Calculated properties

PtVO4 [I41md], at 300 K
functional: r2SCAN
phonon thermal conductivity along the a axis: 19 W m⁻¹ K⁻¹
κ_L along b: 19 W m⁻¹ K⁻¹
c-axis phonon thermal conductivity k_ph: 30 W m⁻¹ K⁻¹

Sr6TeSe2S3 [C2/m], at 300 K
functional: r²SCAN+rVV10
lattice thermal conductivity: 5.0 W m⁻¹ K⁻¹
κ_L (isotopically pure): 5.1 W m⁻¹ K⁻¹
lattice contribution to the thermal conductivity with 100 nm grains: 3.0 W m⁻¹ K⁻¹
lattice thermal diffusivity: 3.8 mm²/s
constant-volume volumetric heat capacity ρc_v: 1.33 MJ/(m³ K)
heat-capacity-weighted relative anharmonic linewidth (% of phonon frequency): 1.2

GaAl2N3 [Cc], at 600 K
functional: r2SCAN
phonon thermal conductivity along the a axis: 41 W m⁻¹ K⁻¹
κ_L along b: 33 W m⁻¹ K⁻¹
c-axis phonon thermal conductivity k_ph: 41 W m⁻¹ K⁻¹

tetragonal ThNBr [P4/nmm, tetragonal], at 600 K
functional: r²SCAN+rVV10
phonon thermal conductivity along the a axis: 5.5 W m⁻¹ K⁻¹
κ_L along b: 5.5 W m⁻¹ K⁻¹
c-axis phonon thermal conductivity k_ph: 0.79 W m⁻¹ K⁻¹

orthorhombic SnGeSe2 [Pmn21, orthorhombic], at 600 K
functional: r²SCAN+rVV10
lattice thermal conductivity: 1.1 W m⁻¹ K⁻¹
κ_L (isotopically pure): 1.1 W m⁻¹ K⁻¹
lattice contribution to the thermal conductivity with 100 nm grains: 0.96 W m⁻¹ K⁻¹
lattice thermal diffusivity: 0.68 mm²/s
constant-volume volumetric heat capacity ρc_v: 1.62 MJ/(m³ K)
heat-capacity-weighted relative anharmonic linewidth (% of phonon frequency): 3.6

monoclinic MnMg4O5 [C2/m, monoclinic], at 300 K
functional: r²SCAN+U
lattice thermal conductivity: 17 W m⁻¹ K⁻¹
κ_L (isotopically pure): 18 W m⁻¹ K⁻¹
lattice contribution to the thermal conductivity with 100 nm grains: 10 W m⁻¹ K⁻¹
lattice thermal diffusivity: 5.1 mm²/s
constant-volume volumetric heat capacity ρc_v: 3.29 MJ/(m³ K)
heat-capacity-weighted relative anharmonic linewidth (% of phonon frequency): 1.2

Ba5SeS4 [Immm], at 300 K
functional: r²SCAN+rVV10
phonon thermal conductivity along the a axis: 5.8 W m⁻¹ K⁻¹
κ_L along b: 5.6 W m⁻¹ K⁻¹
c-axis phonon thermal conductivity k_ph: 4.5 W m⁻¹ K⁻¹

tetragonal Al2CS [I-42d, tetragonal], at 300 K
functional: r2SCAN
lattice thermal conductivity: 65 W m⁻¹ K⁻¹
κ_L (isotopically pure): 66 W m⁻¹ K⁻¹
lattice contribution to the thermal conductivity with 100 nm grains: 28 W m⁻¹ K⁻¹
lattice thermal diffusivity: 33 mm²/s
constant-volume volumetric heat capacity ρc_v: 1.98 MJ/(m³ K)
heat-capacity-weighted relative anharmonic linewidth (% of phonon frequency): 0.29

orthorhombic Sc2MnTeO8 [Cmmm, orthorhombic], at 300 K
functional: r²SCAN+U
lattice thermal conductivity: 21 W m⁻¹ K⁻¹
κ_L (isotopically pure): 22 W m⁻¹ K⁻¹
lattice contribution to the thermal conductivity with 100 nm grains: 12 W m⁻¹ K⁻¹
lattice thermal diffusivity: 8.0 mm²/s
constant-volume volumetric heat capacity ρc_v: 2.69 MJ/(m³ K)
heat-capacity-weighted relative anharmonic linewidth (% of phonon frequency): 1.0

triclinic CoMgGe2O6 [P-1, triclinic], at 300 K
functional: r²SCAN+U
lattice thermal conductivity: 11 W m⁻¹ K⁻¹
κ_L (isotopically pure): 11 W m⁻¹ K⁻¹
lattice contribution to the thermal conductivity with 100 nm grains: 6.4 W m⁻¹ K⁻¹
lattice thermal diffusivity: 4.0 mm²/s
constant-volume volumetric heat capacity ρc_v: 2.75 MJ/(m³ K)
heat-capacity-weighted relative anharmonic linewidth (% of phonon frequency): 1.3

orthorhombic Mg2BaS3 [Immm, orthorhombic], at 600 K
functional: r2SCAN
phonon thermal conductivity along the a axis: 1.6 W m⁻¹ K⁻¹
κ_L along b: 2.2 W m⁻¹ K⁻¹
c-axis phonon thermal conductivity k_ph: 1.5 W m⁻¹ K⁻¹

tetragonal Al2MgSiN4 [I-42m, tetragonal], at 600 K
functional: r2SCAN
phonon thermal conductivity along the a axis: 53 W m⁻¹ K⁻¹
κ_L along b: 53 W m⁻¹ K⁻¹
c-axis phonon thermal conductivity k_ph: 49 W m⁻¹ K⁻¹

tetragonal GaCd2AgTe4 [I-42m, tetragonal], at 300 K
functional: r²SCAN+rVV10
lattice thermal conductivity: 2.0 W m⁻¹ K⁻¹
κ_L (isotopically pure): 2.1 W m⁻¹ K⁻¹
lattice contribution to the thermal conductivity with 100 nm grains: 1.1 W m⁻¹ K⁻¹
lattice thermal diffusivity: 1.6 mm²/s
constant-volume volumetric heat capacity ρc_v: 1.24 MJ/(m³ K)
heat-capacity-weighted relative anharmonic linewidth (% of phonon frequency): 3.0

tetragonal ZnCaSi2N4 [I-4, tetragonal], at 600 K
functional: r2SCAN
lattice thermal conductivity: 4.4 W m⁻¹ K⁻¹
κ_L (isotopically pure): 4.4 W m⁻¹ K⁻¹
lattice contribution to the thermal conductivity with 100 nm grains: 3.4 W m⁻¹ K⁻¹
lattice thermal diffusivity: 1.4 mm²/s
constant-volume volumetric heat capacity ρc_v: 3.23 MJ/(m³ K)
heat-capacity-weighted relative anharmonic linewidth (% of phonon frequency): 3.6

Li2Nb2SeS3 [P3m1], at 600 K
functional: r2SCAN
lattice thermal conductivity: 4.5 W m⁻¹ K⁻¹
κ_L (isotopically pure): 4.5 W m⁻¹ K⁻¹
lattice contribution to the thermal conductivity with 100 nm grains: 3.8 W m⁻¹ K⁻¹
lattice thermal diffusivity: 1.8 mm²/s
constant-volume volumetric heat capacity ρc_v: 2.44 MJ/(m³ K)
heat-capacity-weighted relative anharmonic linewidth (% of phonon frequency): 4.8

monoclinic CrPTeS3 [C2/m, monoclinic], at 300 K
functional: r²SCAN+rVV10
lattice thermal conductivity: 5.1 W m⁻¹ K⁻¹
κ_L (isotopically pure): 5.2 W m⁻¹ K⁻¹
lattice contribution to the thermal conductivity with 100 nm grains: 2.8 W m⁻¹ K⁻¹
lattice thermal diffusivity: 3.3 mm²/s
constant-volume volumetric heat capacity ρc_v: 1.55 MJ/(m³ K)
heat-capacity-weighted relative anharmonic linewidth (% of phonon frequency): 0.91

barytocalcite BaCaC2O6, at 300 K
functional: r2SCAN
c-axis phonon thermal conductivity k_ph: 1.1 W m⁻¹ K⁻¹

Ga3SiCN3 [Pm], at 300 K
functional: r2SCAN
lattice thermal conductivity: 130 W m⁻¹ K⁻¹
κ_L (isotopically pure): 140 W m⁻¹ K⁻¹
lattice contribution to the thermal conductivity with 100 nm grains: 30 W m⁻¹ K⁻¹
lattice thermal diffusivity: 54 mm²/s
constant-volume volumetric heat capacity ρc_v: 2.47 MJ/(m³ K)
heat-capacity-weighted relative anharmonic linewidth (% of phonon frequency): 0.29

rhombohedral Pt3CuO8 [R-3m, rhombohedral], at 300 K
functional: r²SCAN+rVV10
remark: metallic, and in good metals electrons carry most of the heat; the lattice part leaves out scattering by electrons, so may be too high
lattice thermal conductivity: 42 W m⁻¹ K⁻¹
κ_L (isotopically pure): 42 W m⁻¹ K⁻¹
lattice contribution to the thermal conductivity with 100 nm grains: 19 W m⁻¹ K⁻¹
lattice thermal diffusivity: 16 mm²/s
constant-volume volumetric heat capacity ρc_v: 2.60 MJ/(m³ K)
heat-capacity-weighted relative anharmonic linewidth (% of phonon frequency): 0.60

B-type Sc2O3, at 300 K
functional: r2SCAN
phonon thermal conductivity along the a axis: 5.3 W m⁻¹ K⁻¹
κ_L along b: 7.9 W m⁻¹ K⁻¹
c-axis phonon thermal conductivity k_ph: 5.2 W m⁻¹ K⁻¹
measured: Sc2O3 (bixbyite, Ia-3): thermal conductivity = 16.5 W/(m K) (303 K, undoped); Sc2O3 (cubic, Ia-3): thermal conductivity = 18 W/(m K)

double perovskite MoCoBa2O6, at 300 K
functional: r²SCAN+U
lattice thermal conductivity: 5.7 W m⁻¹ K⁻¹
κ_L (isotopically pure): 5.8 W m⁻¹ K⁻¹
lattice contribution to the thermal conductivity with 100 nm grains: 4.1 W m⁻¹ K⁻¹
lattice thermal diffusivity: 2.3 mm²/s
constant-volume volumetric heat capacity ρc_v: 2.54 MJ/(m³ K)
heat-capacity-weighted relative anharmonic linewidth (% of phonon frequency): 1.8

Sr2Hf3S8 [C2/m], at 300 K
functional: r²SCAN+rVV10
phonon thermal conductivity along the a axis: 3.0 W m⁻¹ K⁻¹
κ_L along b: 3.3 W m⁻¹ K⁻¹
c-axis phonon thermal conductivity k_ph: 4.3 W m⁻¹ K⁻¹

trigonal Zn2SrN2 [P-3m1, trigonal], at 300 K
functional: r2SCAN
phonon thermal conductivity along the a axis: 8.4 W m⁻¹ K⁻¹
κ_L along b: 8.4 W m⁻¹ K⁻¹
c-axis phonon thermal conductivity k_ph: 8.9 W m⁻¹ K⁻¹

trigonal MnMg5Sb4 [P3m1, trigonal], at 300 K
functional: r²SCAN+rVV10
lattice thermal conductivity: 1.3 W m⁻¹ K⁻¹
κ_L (isotopically pure): 1.4 W m⁻¹ K⁻¹
lattice contribution to the thermal conductivity with 100 nm grains: 1.1 W m⁻¹ K⁻¹
lattice thermal diffusivity: 0.87 mm²/s
constant-volume volumetric heat capacity ρc_v: 1.55 MJ/(m³ K)
heat-capacity-weighted relative anharmonic linewidth (% of phonon frequency): 5.6

cubic RhNaRb2F6 [Fm-3m, cubic], at 300 K
functional: r2SCAN
lattice thermal conductivity: 1.9 W m⁻¹ K⁻¹
κ_L (isotopically pure): 1.9 W m⁻¹ K⁻¹
lattice contribution to the thermal conductivity with 100 nm grains: 1.6 W m⁻¹ K⁻¹
lattice thermal diffusivity: 0.80 mm²/s
constant-volume volumetric heat capacity ρc_v: 2.39 MJ/(m³ K)
heat-capacity-weighted relative anharmonic linewidth (% of phonon frequency): 4.6

monoclinic Y2OS2 [P21/c, monoclinic], at 600 K
functional: r2SCAN
phonon thermal conductivity along the a axis: 1.9 W m⁻¹ K⁻¹
κ_L along b: 2.4 W m⁻¹ K⁻¹
c-axis phonon thermal conductivity k_ph: 2.0 W m⁻¹ K⁻¹

hexagonal ZrPt2Ba3O9 [P63/mmc, hexagonal], at 600 K
functional: r2SCAN
phonon thermal conductivity along the a axis: 1.8 W m⁻¹ K⁻¹
κ_L along b: 1.8 W m⁻¹ K⁻¹
c-axis phonon thermal conductivity k_ph: 2.0 W m⁻¹ K⁻¹

rhombohedral SmNaS2 [R-3m, rhombohedral], at 300 K
functional: r2SCAN
phonon thermal conductivity along the a axis: 4.5 W m⁻¹ K⁻¹
κ_L along b: 4.5 W m⁻¹ K⁻¹
c-axis phonon thermal conductivity k_ph: 1.9 W m⁻¹ K⁻¹

Zn2Fe3RhO8 [R-3m], at 300 K
functional: r²SCAN+U
phonon thermal conductivity along the a axis: 21 W m⁻¹ K⁻¹
κ_L along b: 21 W m⁻¹ K⁻¹
c-axis phonon thermal conductivity k_ph: 22 W m⁻¹ K⁻¹

tetragonal VMnMg6O8 [P4/mmm, tetragonal], at 600 K
functional: r²SCAN+U
phonon thermal conductivity along the a axis: 13 W m⁻¹ K⁻¹
κ_L along b: 13 W m⁻¹ K⁻¹
c-axis phonon thermal conductivity k_ph: 11 W m⁻¹ K⁻¹

orthorhombic ScAsO4 [Cmcm, orthorhombic], at 300 K
functional: r2SCAN
lattice thermal conductivity: 11 W m⁻¹ K⁻¹
κ_L (isotopically pure): 11 W m⁻¹ K⁻¹
lattice contribution to the thermal conductivity with 100 nm grains: 7.3 W m⁻¹ K⁻¹
lattice thermal diffusivity: 4.6 mm²/s
constant-volume volumetric heat capacity ρc_v: 2.34 MJ/(m³ K)
heat-capacity-weighted relative anharmonic linewidth (% of phonon frequency): 1.6

orthorhombic Zr2CaTeO8 [Cmmm, orthorhombic], at 600 K
functional: r2SCAN
lattice thermal conductivity: 5.1 W m⁻¹ K⁻¹
κ_L (isotopically pure): 5.2 W m⁻¹ K⁻¹
lattice contribution to the thermal conductivity with 100 nm grains: 4.0 W m⁻¹ K⁻¹
lattice thermal diffusivity: 1.7 mm²/s
constant-volume volumetric heat capacity ρc_v: 2.98 MJ/(m³ K)
heat-capacity-weighted relative anharmonic linewidth (% of phonon frequency): 4.9